First-principles data

Ni4FeLa (P-6m2) by DFT (r2SCAN) -> La 5d partial density of states at the Fermi level per eV per La atom 0.34, La 4f partial density of states at the Fermi level per eV per La atom 0.073, Fe 3d partial density of states at the Fermi level per eV per Fe atom 0.60, Ni 3d partial density of states at the Fermi level per eV per Ni atom 0.54
InZnNi4 (C2/m) by DFT (r2SCAN) -> Ni 3d partial density of states at the Fermi level per eV per Ni atom 0.82, Zn 3d partial density of states at the Fermi level per eV per Zn atom 0.015, In 5s partial density of states at the Fermi level per eV per In atom 0.079, In 5p partial density of states at the Fermi level per eV per In atom 0.24
NiW2B2 (P4/mbm) by DFT (r2SCAN) -> W 5d partial density of states at the Fermi level per eV per W atom 0.55, Ni 3d partial density of states at the Fermi level per eV per Ni atom 0.43, B 2p partial density of states at the Fermi level per eV per B atom 0.070
Ga3Au4 (I4/mmm) by DFT (r2SCAN) -> Au 5d partial density of states at the Fermi level per eV per Au atom 0.063, Ga 4s partial density of states at the Fermi level per eV per Ga atom 0.098, Ga 4p partial density of states at the Fermi level per eV per Ga atom 0.22
AlB2-type TbB2 by DFT (r2SCAN) -> Tb 5d partial density of states at the Fermi level per eV per Tb atom 0.56, B 2p partial density of states at the Fermi level per eV per B atom 0.16
Ir2La3Si4 (C2/m) by DFT (r2SCAN) -> La 5d partial density of states at the Fermi level per eV per La atom 0.77, La 4f partial density of states at the Fermi level per eV per La atom 0.078, Ir 5d partial density of states at the Fermi level per eV per Ir atom 0.46, Si 3p partial density of states at the Fermi level per eV per Si atom 0.38
In3PtSc8 (P63mc) by DFT (r2SCAN) -> Sc 3d partial density of states at the Fermi level per eV per Sc atom 0.53, Pt 5d partial density of states at the Fermi level per eV per Pt atom 0.070, In 5s partial density of states at the Fermi level per eV per In atom 0.005, In 5p partial density of states at the Fermi level per eV per In atom 0.13
Sn3Sb4 (R-3m) by r2SCAN+rVV10 -> Sn 5s partial density of states at the Fermi level per eV per Sn atom 0.059, Sn 5p partial density of states at the Fermi level per eV per Sn atom 0.36, Sb 5s partial density of states at the Fermi level per eV per Sb atom 0.034, Sb 5p partial density of states at the Fermi level per eV per Sb atom 0.21